| Formula | Symmetry | Theory | Result |
|---|---|---|---|
| Ta6RuRh | I4/mmm | r²SCAN | electrons per atom (filled shells, Ta 5d) 3.9; band centre from the Fermi level (filled shells, Ta 5d) -2.53 eV; electrons per atom (filled shells, Ru 4d) 7.3; band centre from the Fermi level (filled shells, Ru 4d) -3.20 eV; electrons per atom (filled shells, Rh 4d) 8.2; band centre from the Fermi level (filled shells, Rh 4d) -3.66 eV |
| Ba5Ga4Te4S7 | Imm2 | r2SCAN+rVV10 | electrons per atom (filled shells, Ba 5p) 6.0; band centre from the valence band top (filled shells, Ba 5p) -12.56 eV; electrons per atom (filled shells, Ga 4s) 1.0; band centre from the valence band top (filled shells, Ga 4s) -7.28 eV; electrons per atom (filled shells, Ga 4p) 1.9; electrons per atom (filled shells, Te 5s) 1.7 |
| HgMnF6 | R-3 | r2SCAN+U | electrons per atom (filled shells, Hg 5d) 9.9; band centre from the valence band top (filled shells, Hg 5d) -3.26 eV; electrons per atom (filled shells, Mn 3d) 4.6; band centre from the valence band top (filled shells, Mn 3d) -3.59 eV; electrons per atom (filled shells, F 2p) 5.6; band centre from the valence band top (filled shells, F 2p) -2.30 eV |
| Li4Pt2CdZn | P-4m2 | r²SCAN | electrons per atom (filled shells, Pt 5d) 9.5; band centre from the Fermi level (filled shells, Pt 5d) -2.87 eV; electrons per atom (filled shells, Cd 4d) 10; band centre from the Fermi level (filled shells, Cd 4d) -9.00 eV; electrons per atom (filled shells, Zn 3d) 10; band centre from the Fermi level (filled shells, Zn 3d) -7.19 eV |
| SrCrSn2F8 | Pmmm | r2SCAN+U | electrons per atom (filled shells, F 2p) 5.7; band centre from the valence band top (filled shells, F 2p) -5.11 eV |
| La3CoAlS7 | P6_3 | r²SCAN | electrons per atom (filled shells, La 5d) 1.7; electrons per atom (filled shells, La 4f) 0.2; band centre from the valence band top (filled shells, La 4f) -1.71 eV; electrons per atom (filled shells, Co 3d) 7.4; band centre from the valence band top (filled shells, Co 3d) -2.47 eV; electrons per atom (filled shells, Al 3p) 1.6 |
| C20H17GeN | P-1 | r2SCAN+rVV10 | electrons per atom (filled shells, Ge 4p) 1.8; band centre from the valence band top (filled shells, Ge 4p) -2.59 eV; electrons per atom (filled shells, C 2p) 2.9; band centre from the valence band top (filled shells, C 2p) -3.78 eV |
| BaFeSn3 | I4mm | r²SCAN | electrons per atom (filled shells, Sn 5p) 3.0; band centre from the Fermi level (filled shells, Sn 5p) -2.76 eV |
| MgSc6Te8 | Fm-3m | r2SCAN+rVV10 | electrons per atom (filled shells, Sc 3d) 1.9; band centre from the Fermi level (filled shells, Sc 3d) -3.05 eV; electrons per atom (filled shells, Te 5s) 1.7; band centre from the Fermi level (filled shells, Te 5s) -12.43 eV; electrons per atom (filled shells, Te 5p) 4.8; band centre from the Fermi level (filled shells, Te 5p) -4.08 eV |
| Li3V5O10 | P-1 | r2SCAN+U | electrons per atom (filled shells, V 3d) 3.1; band centre from the valence band top (filled shells, V 3d) -3.10 eV; electrons per atom (filled shells, O 2p) 5.0; band centre from the valence band top (filled shells, O 2p) -4.37 eV |
| La2Ni3ZnGa4 | P-4m2 | r²SCAN | electrons per atom (filled shells, Zn 3d) 9.9; band centre from the Fermi level (filled shells, Zn 3d) -7.49 eV; electrons per atom (filled shells, Ga 4s) 1.3; band centre from the Fermi level (filled shells, Ga 4s) -6.45 eV; electrons per atom (filled shells, Ga 4p) 2.4; band centre from the Fermi level (filled shells, Ga 4p) -2.64 eV |
| C11H14N2O5 | P-1 | r2SCAN+rVV10 | electrons per atom (filled shells, N 2p) 2.7; band centre from the valence band top (filled shells, N 2p) -5.94 eV |
| La3Pt4Sn4 | Immm | r²SCAN | electrons per atom (filled shells, La 5d) 2.2; band centre from the Fermi level (filled shells, La 5d) -2.77 eV; electrons per atom (filled shells, La 4f) 0.2; band centre from the Fermi level (filled shells, La 4f) -2.18 eV; electrons per atom (filled shells, Pt 5d) 9.0; band centre from the Fermi level (filled shells, Pt 5d) -3.65 eV |
| C22H18Br2N2O8 | C2/m | r2SCAN+rVV10 | electrons per atom (filled shells, N 2p) 3.9; band centre from the valence band top (filled shells, N 2p) -7.42 eV; electrons per atom (filled shells, Br 4p) 5.0; band centre from the valence band top (filled shells, Br 4p) -1.83 eV |
| Ba2Zn4In3Sn | P-4m2 | r²SCAN | electrons per atom (filled shells, In 5p) 3.1; band centre from the Fermi level (filled shells, In 5p) -2.12 eV; electrons per atom (filled shells, Sn 5s) 1.6; band centre from the Fermi level (filled shells, Sn 5s) -7.13 eV; electrons per atom (filled shells, Sn 5p) 3.4; band centre from the Fermi level (filled shells, Sn 5p) -2.60 eV |
| C14H10Br2CuN4 | P21/c | r2SCAN+rVV10 | electrons per atom (filled shells, Cu 3d) 9.4; band centre from the valence band top (filled shells, Cu 3d) -2.35 eV; electrons per atom (filled shells, C 2p) 2.6; band centre from the valence band top (filled shells, C 2p) -5.49 eV; electrons per atom (filled shells, N 2p) 3.0; band centre from the valence band top (filled shells, N 2p) -4.75 eV |
| CuNi2SeS2 | Cmc2_1 | r²SCAN | electrons per atom (filled shells, S 3p) 4.8; band centre from the Fermi level (filled shells, S 3p) -4.12 eV |
| C14H15ClN4O | P-1 | r2SCAN+rVV10 | electrons per atom (filled shells, C 2p) 2.7; band centre from the valence band top (filled shells, C 2p) -4.87 eV; electrons per atom (filled shells, H 1s) 0.7; band centre from the valence band top (filled shells, H 1s) -5.44 eV; electrons per atom (filled shells, O 2p) 4.6; band centre from the valence band top (filled shells, O 2p) -3.25 eV |
| Y2AsTe | P63/mmc | r2SCAN+rVV10 | electrons per atom (filled shells, Y 4d) 2.1; electrons per atom (filled shells, As 4s) 1.5; band centre from the Fermi level (filled shells, As 4s) -11.35 eV; electrons per atom (filled shells, As 4p) 3.9; band centre from the Fermi level (filled shells, As 4p) -3.27 eV; electrons per atom (filled shells, Te 5s) 1.6 |
| cubic K2TeCl6 | - | r2SCAN+rVV10 | electrons per atom (filled shells, K 3p) 6.0; band centre from the valence band top (filled shells, K 3p) -12.73 eV; electrons per atom (filled shells, Te 5s) 2.0; band centre from the valence band top (filled shells, Te 5s) -10.57 eV; electrons per atom (filled shells, Te 5p) 2.6; electrons per atom (filled shells, Cl 3p) 5.5 |
| Sc3Rh4Cu | R-3m | r²SCAN | electrons per atom (filled shells, Sc 3d) 1.8; band centre from the Fermi level (filled shells, Sc 3d) -2.55 eV; electrons per atom (filled shells, Rh 4d) 8.5; band centre from the Fermi level (filled shells, Rh 4d) -2.43 eV; electrons per atom (filled shells, Cu 3d) 9.7; band centre from the Fermi level (filled shells, Cu 3d) -2.27 eV |
| C4H8CdCl2N8 | P2_1/c | r2SCAN+rVV10 | electrons per atom (filled shells, H 1s) 0.5; band centre from the valence band top (filled shells, H 1s) -7.54 eV; electrons per atom (filled shells, Cl 3p) 5.7; band centre from the valence band top (filled shells, Cl 3p) -1.45 eV |
| La4As3Te | Pmmm | r2SCAN+rVV10 | electrons per atom (filled shells, La 5d) 2.0; electrons per atom (filled shells, La 4f) 0.2; band centre from the Fermi level (filled shells, La 4f) -2.10 eV; electrons per atom (filled shells, As 4s) 1.5; band centre from the Fermi level (filled shells, As 4s) -10.32 eV; electrons per atom (filled shells, As 4p) 3.8 |
| Ga5Sn | Cmmm | r²SCAN | electrons per atom (filled shells, Sn 5p) 2.2; band centre from the Fermi level (filled shells, Sn 5p) -3.70 eV |